Task: estimate the GGA-PBEsol result for La3Y2LuSb3P3 (Cm) (remark: without LO-TO splitting).
Answer: top optical phonon 250 cm⁻¹

Q: What does HSE06 give for Mg on Ga's site in Ga4As3P (P-43m)?
A: The transition level above valence band (0/-1) is 0.04 eV and the transition level below conduction band (0/-1) is 1.63 eV.